compound & space group & theory & result \\
\hline
Y3PdIn5 & P-62m & HSE06 & elastic stiffness coefficient c33 125.6 GPa; elastic stiffness coefficient c44 65.35 GPa; ν_VRH 0.225; vL (polycrystal) 4.440 km s⁻¹; transverse wave speed cT in a polycrystalline solid 2.643 km s⁻¹; θD from the mean sound velocity 302.1 K \\
HfTiC2 & P4/mmm & PBEsol & elastic stiffness coefficient c33 552.5 GPa; elastic stiffness coefficient c44 168.9 GPa; ν_VRH 0.206; vL (polycrystal) 7.351 km s⁻¹; transverse wave speed cT in a polycrystalline solid 4.475 km s⁻¹; θD from the mean sound velocity 658.5 K \\
AgInCl4 & I-4, #82 & LDA & elastic stiffness coefficient c33 19.63 GPa; elastic stiffness coefficient c44 5.33 GPa; ν_VRH 0.403; vL (polycrystal) 2.400 km s⁻¹; transverse wave speed cT in a polycrystalline solid 0.967 km s⁻¹; θD from the mean sound velocity 111.1 K \\
InNbO4 & P2/c & revTPSS & elastic stiffness coefficient c33 270 GPa; elastic stiffness coefficient c44 62.8 GPa; elastic stiffness coefficient c66 58.5 GPa \\
FeCo3Al2 & P4/mmm, #123 & PBEsol & elastic stiffness coefficient c33 283.6 GPa; elastic stiffness coefficient c44 149.4 GPa; largest local magnetic moment (spin contribution) 2.765 Bohr magnetons; MCA energy (positive for easy-axis anisotropy) 0.026 meV/atom; magnetocrystalline anisotropy energy density (positive for an easy axis) 0.377 MJ/m³; orbital moment of the most magnetic element 0.050 Bohr magnetons \\